| crystal | space group | theory | AFQMC correction to E_coh [eV/atom] |
|---|---|---|---|
| LiTlCl4 | C2/m | AFQMC on cohesion (against r2SCAN+rVV10) | -0.04 |
| Al2TeSe2 | I4_1md | AFQMC on cohesion (against r2SCAN) | 0.08 |
| stannite Cu2ZnSiTe4 | - | AFQMC on cohesion (against r2SCAN+rVV10) | -0.19 |